Simulation summary

We ran r2SCAN+rVV10 on trigonal ordered Sr0.25Ca0.75Cu [No. 156] and found that its C11 is 64.6 GPa, its C12 is 30.2 GPa, its C13 is 15.9 GPa, its C33 is 37.2 GPa, its C44 is 9.1 GPa and its C14 is 0.2 GPa.

When cubic C1 Ga1 Sc3 [No. 221] is calculated with DFT-r2SCAN, the C11 is 248 GPa, the C12 is 37.2 GPa and the C44 is 86.5 GPa.

When Sc3NbMn8 [P1] is calculated with DFT-r2SCAN, the C11 is 146 GPa, the C12 is 32.7 GPa, the C13 is 24.7 GPa, the C22 is 153 GPa, the C23 is 22.4 GPa and the C33 is 155 GPa.

We ran DFT-r2SCAN on monoclinic Al1 Ga1 Pt1 Sc1 [No. 12] and found that its C46 is 2.2 GPa.

We ran DFT-r2SCAN on monoclinic Pt2 Rh3 Ti4 [No. 12] and found that its C11 is 279 GPa, its C12 is 186 GPa, its C13 is 152 GPa, its C22 is 258 GPa, its C23 is 155 GPa and its C33 is 251 GPa.

We ran DFT-r2SCAN on triclinic Br2 Ca3 O4 Si1 [No. 2] and found that its C24 is -0.1 GPa, its C25 is 7.3 GPa, its C26 is 4.9 GPa, its C34 is 0.0 GPa, its C35 is 3.7 GPa and its C36 is 0.4 GPa.

When ZrCo [Pnma] is calculated with DFT-r2SCAN, the C11 is 144 GPa, the C12 is 81.9 GPa, the C13 is 108 GPa, the C22 is 172 GPa, the C23 is 117 GPa and the C33 is 195 GPa.

We ran r2SCAN+rVV10 on Ca6YSe8 [Fm-3m] and found that its C11 is 101 GPa, its C12 is 18.8 GPa and its C44 is 16.2 GPa.

We ran DFT-r2SCAN on triclinic silver ditungstate [No. 2] and found that its C11 is 165 GPa, its C12 is 39.6 GPa, its C13 is 62.6 GPa, its C22 is 75.0 GPa, its C23 is 60.4 GPa and its C33 is 115 GPa.

When monoclinic C1 Nb1 Ta3 [No. 12] is calculated with DFT-r2SCAN, the C44 is 104 GPa, the C55 is 66.4 GPa, the C66 is 70.9 GPa, the C15 is 26.7 GPa, the C25 is -5.7 GPa and the C35 is -17.8 GPa.

We ran r2SCAN+rVV10 on monoclinic C6H12F6O8S4Sr [No. 15] and found that its C44 is 9.6 GPa, its C55 is 9.3 GPa, its C66 is 6.1 GPa, its C15 is -0.1 GPa, its C25 is -1.1 GPa and its C35 is -2.4 GPa.

When FePdAs [P21/m] is calculated with DFT-r2SCAN, the C44 is 35.6 GPa, the C55 is 32.5 GPa, the C66 is 38.4 GPa, the C15 is 8.4 GPa, the C25 is -12.0 GPa and the C35 is -16.7 GPa.

When monoclinic Co3 Mg1 Mn1 O8 [No. 5] is calculated with r2SCAN+U, the C46 is 4.0 GPa.

When triclinic F1 La3 Mo4 O16 [No. 2] is calculated with DFT-r2SCAN, the C44 is 22.2 GPa, the C55 is 31.5 GPa, the C66 is 14.3 GPa, the C14 is 2.0 GPa, the C15 is 0.1 GPa and the C16 is 2.9 GPa.

We ran DFT-r2SCAN on monoclinic Ba1 Cr1 F1 Se2 [No. 11] and found that its C11 is 83.3 GPa, its C12 is 41.1 GPa, its C13 is 37.0 GPa, its C22 is 116 GPa, its C23 is 38.8 GPa and its C33 is 75.7 GPa.

When orthorhombic Sb2 Zn1 Zr1 [No. 38] is calculated with DFT-r2SCAN (remark: elastically unstable), the C44 is 6.3 GPa, the C55 is -6.2 GPa and the C66 is 74.7 GPa.

We ran r2SCAN+U on tetragonal manganese gallate [No. 82] and found that its C11 is 120 GPa, its C12 is 87.9 GPa, its C13 is 82.0 GPa, its C33 is 104 GPa, its C44 is 49.2 GPa and its C66 is 48.0 GPa.

When rhombohedral Cr3 Ga1 Hf1 Se8 [No. 160] is calculated with r2SCAN and PBEsol+U, the C11 is 104 GPa, the C12 is 36.1 GPa, the C13 is 30.8 GPa, the C33 is 103 GPa, the C44 is 27.7 GPa and the C14 is 6.2 GPa.

When orthorhombic yttrium orthoaluminate is calculated with DFT-r2SCAN, the C11 is 317 GPa, the C12 is 137 GPa, the C13 is 131 GPa, the C22 is 358 GPa, the C23 is 147 GPa and the C33 is 389 GPa.

We ran DFT-r2SCAN on orthorhombic magnesium orthotitanate [No. 55] and found that its C44 is 121 GPa, its C55 is 60.7 GPa and its C66 is 105 GPa.

When Mg7NiO8 [P4/mmm] is calculated with r2SCAN+U, the C11 is 320 GPa, the C12 is 95.8 GPa, the C13 is 97.1 GPa, the C33 is 320 GPa, the C44 is 147 GPa and the C66 is 148 GPa.

When orthorhombic O7 Pr3 Ta1 [No. 63] is calculated with DFT-r2SCAN, the C44 is 68.9 GPa, the C55 is 103 GPa and the C66 is 75.4 GPa.

We ran DFT-r2SCAN on rhombohedral Ag3 Ca4 In1 [No. 166] and found that its C11 is 72.4 GPa, its C12 is 26.0 GPa, its C13 is 21.3 GPa, its C33 is 81.3 GPa, its C44 is 18.7 GPa and its C14 is -4.3 GPa.

We ran DFT-r2SCAN on orthorhombic Pt4 Y1 [No. 74] and found that its C44 is 29.3 GPa, its C55 is 57.6 GPa and its C66 is 70.4 GPa.